{"compound": "MgCd2O3", "space_group": "Cmc21", "system": "calculated at 300 K", "method": "r2SCAN", "frequency below which heat is carried in 100 nm grains (50%) [cm-1]": 60, "frequency below which heat is carried in 100 nm grains (90%) [cm-1]": 132}
{"compound": "CsRbLi2Te2", "space_group": "P4mm", "method": "PBEsol", "density [g/cm³]": 4.111, "mean distance to the nearest neighbour [Å]": 3.130, "lattice constant a [Å]": 4.940, "lattice constant c [Å]": 8.068, "mean distance from the Rb site to its 14 nearest neighbours [Å]": 3.915}
{"compound": "Au3SiBi", "space_group": "Pmn21", "method": "r2SCAN", "states at the Fermi level per eV per atom of its element (Au 5d)": 0.050, "states at the Fermi level per eV per atom of its element (Si 3p)": 0.20, "states at the Fermi level per eV per atom of its element (Bi 6s)": 0.008, "states at the Fermi level per eV per atom of its element (Bi 6p)": 0.41}
{"compound": "RbScIn2Br6", "space_group": "R-3", "method": "r2SCAN+rVV10", "energy above hull [meV/atom]": 43, "cohesive energy [eV/atom]": 3.38, "density [g/cm³]": 3.92}
{"compound": "CsCl-type PdIn", "system": "Al as a dilute alloying solute", "method": "r2SCAN", "remark": "it replaces In", "heat of solution at saturation [eV]": 0.22, "change of volume [Å³ per solute atom]": -5.2}
{"compound": "ScMgPd", "space_group": "P-62m", "method": "r2SCAN", "states at the Fermi level per eV per atom of its element (Sc 3d)": 1.47, "states at the Fermi level per eV per atom of its element (Pd 4d)": 0.13}
{"compound": "SrCaNF", "space_group": "R3m", "method": "r2SCAN", "energy above hull [meV/atom]": 72, "cohesive energy [eV/atom]": 4.48, "density [g/cm³]": 3.90}
{"compound": "SrIn2S4", "space_group": "Fddd", "system": "interstitial H, in the growth environment that most promotes this defect", "method": "r2SCAN+rVV10 with HSE06 band edges", "formation energy with Fermi level at valence band top (charge +1) [eV]": -0.38, "formation energy with Fermi level at valence band top (charge -1) [eV]": 4.01}
{"compound": "Ni2Sn3", "space_group": "P-3m1", "system": "at the lattice parameters of Ni2In3", "method": "MACE-MPA-0 (machine-learned potential)", "remark": "without LO-TO splitting", "highest zone-center phonon [cm-1]": 198}
{"compound": "LaGa6Si", "space_group": "P4/mmm", "method": "BEEF-vdW", "formation energy [eV/atom]": -0.2}
{"compound": "ScHfGaGe3", "space_group": "Amm2", "method": "the Boltzmann equation for a metal (r2SCAN, scaled by Ziman's formula, with PBEsol's spin-orbit correction)", "phonon-limited resistivity at 77 K by Ziman's formula in r2SCAN, with any correction for spin-orbit coupling [μΩ cm]": 3.28}
{"compound": "Hf3Ta2AlC2", "space_group": "P3m1", "method": "r2SCAN", "volume [Å³/atom]": 16}
{"compound": "Ag2CdSnSeS3", "space_group": "Cm", "system": "electrons", "method": "HSE06 + SOC", "Seebeck coefficient at 900 K (doping 1e+18 per cm³) [μV/K]": -405, "Seebeck coefficient at 900 K (doping 1e+19 per cm³) [μV/K]": -217, "Seebeck coefficient at 900 K (doping 1e+20 per cm³) [μV/K]": -80}
{"compound": "YAu4GaAl2", "space_group": "R-3m", "method": "r2SCAN", "mean Bader basin volume (Y) [Å³]": 15.5, "mean Bader basin volume (Au) [Å³]": 26.4, "mean Bader basin volume (Ga) [Å³]": 13.8, "mean Bader basin volume (Al) [Å³]": 7.8}
{"compound": "K3CaV2O8", "space_group": "C2/m", "method": "r2SCAN", "calculated least direct gap [eV]": 1.48}
{"compound": "Rb2Cd5As4", "space_group": "Cmcm", "method": "r2SCAN+rVV10", "bulk modulus [GPa]": 43}
{"compound": "Rb2TiF5", "space_group": "Immm", "system": "(010) surface, 6.3 Å film", "method": "PBEsol", "surface energy [J/m2]": 0.4}
{"compound": "AgCdGaTe3", "space_group": "Cm", "system": "(010) surface plane, 4.4 Å thick film", "method": "r2SCAN", "surface ionization energy [eV]": 5.4}
{"compound": "orthorhombic GeS2", "method": "r2SCAN+rVV10 and r2SCAN", "strongest Raman line [cm-1]": 339, "strongest Raman line percent of area": 48, "strongest Raman line efficiency [×10⁻⁹ per cm per sr]": 1800, "total Raman efficiency [×10⁻⁹ per cm per sr]": 3700, "mean electronic permittivity": 4.84}
{"compound": "Zr5Al", "space_group": "P4/mmm", "method": "r2SCAN", "nearest neighbours (Zr–Al) [Å]": 2.99, "nearest neighbours (Zr–Zr) [Å]": 3.17}
{"compound": "SnGeSTe", "space_group": "R3m", "system": "+1.6% (0001) biaxial strain", "method": "r2SCAN", "energy relative to the unstrained cell [meV/atom]": 3.382, "mean in-plane stress, positive in tension [GPa]": 1.261}
{"compound": "Tl3MnIn3Br8", "space_group": "R-3m", "method": "r2SCAN+U+rVV10", "sizes of spin moments (with spin-orbit coupling, Mn) [μB]": 4.59}
{"compound": "stannite Ag2ZnSnS4", "system": "(101) surface plane, a half layer of Zn termination above S, from the bulk band edges", "method": "r2SCAN", "surface electron affinity [eV]": 5.0}
{"compound": "ε-Bi2O3", "space_group": "Pccn", "system": "Pb on Bi's site, in the growth that favours it most", "method": "r2SCAN with HSE06 band edges", "remark": "further charges may be stable", "formation energy with Fermi level at valence band top (charge +1) [eV]": 0.33, "formation energy with Fermi level at valence band top (charge -1) [eV]": 2.04}
{"compound": "Ba3SiO", "space_group": "I4/mcm", "method": "r2SCAN", "formation energy [eV/atom]": -1.4}
{"compound": "Ta3Mn4Ga", "space_group": "P4/mmm", "method": "r2SCAN", "plasma frequency [eV]": 3.66, "rms Fermi velocity [×10⁵ m/s]": 4.83, "resistivity times mean free path [×10⁻¹⁶ Ω m²]": 18.8, "lowest plasma frequency [eV]": 1.37, "highest plasma frequency [eV]": 4.38, "resistivity times mean free path along best axis [×10⁻¹⁶ Ω m²]": 13.3}
{"compound": "Pd2Au3Bi2", "space_group": "P-1", "method": "r2SCAN", "field gradient Vzz (Pd) [×10²¹ V/m²]": -3.21, "field gradient's asymmetry (Pd)": 0.72, "quadrupole coupling size (Pd) [MHz]": 51.3, "highest NQR line (Pd) [MHz]": 14.2, "field gradient Vzz (Bi) [×10²¹ V/m²]": 17.3, "field gradient's asymmetry (Bi)": 0.82}
{"compound": "Mo4SSe7", "space_group": "P3m1", "method": "SOGGA11", "remark": "doubtful: it includes the strain energy of another functional's geometry", "formation energy [eV/atom]": -0.4}
{"compound": "SnGe4C", "space_group": "Cm", "system": "(010) surface, 5.7 Å film", "method": "PET-OMAD-S (machine-learned potential)", "surface energy [J/m2]": 0.9}
{"compound": "Ba2Ni4In3Ga", "space_group": "P-4m2", "method": "PBEsol", "volume [Å³/atom]": 21}
{"compound": "Pt9InGa2", "space_group": "P4/mmm", "method": "r2SCAN", "absorption of a small sphere in water (400 to 700 nm) [μm²/μm³]": 10, "absorption of a small sphere in water (700 to 1350 nm) [μm²/μm³]": 3.4}
{"compound": "film of Bi2MoO6(110) (Pca21) on CaHI(001) (P4/nmm)", "method": "r2SCAN+rVV10", "work of separation [J/m²]": 0.259, "shortest distance across [Å]": 3.31, "interface dipole [eV]": 0.0710}